DFT results

- AuCu3-type In3Y (Pm-3m, No. 221): the RPA on formation and cohesion (on PBEsol's orbitals) RPA cohesive energy 3.27 eV atom⁻¹